Calculated properties

## HfSiTe$_{4}$ in Cmc2$_{1}$
r2SCAN+rVV10 results
G-modulus: 21.8 GPa
Young's modulus: 52.8 GPa
Poisson ratio (ν): 0.21
crystal density: 6.84 g/cc
bulk modulus: 26.9 GPa
universal anisotropy index A^U: 1.1

## K$_{2}$PtPuO$_{6}$ in Fm$\bar{3}$m
r²SCAN results
absolute local spin moment on Pu including SOC: 0.00 μB
total spin magnetization with SOC: 0.00 μB per formula unit

## FeVMoO$_{7}$ in P$\bar{1}$
r2SCAN+U results
phonon mean free path at 50% cumulative lattice thermal conductivity at 300 K (BTE, r2SCAN+U): 1.8 nm
Γ$_{4ph}$/Γ$_{total}$ of heat-carrying phonons at 300 K (r2SCAN+U, BTE): 36.1 %
relative increase in r²SCAN+U κ$_{ph}$ at T = 300 K with isotope scattering switched off: 0.2 %

## LiNdBe$_{2}$H$_{8}$ in P$\bar{3}$
HSE results
remark: 4f levels left out
calculated E$_{g}$^dir: 4.06 eV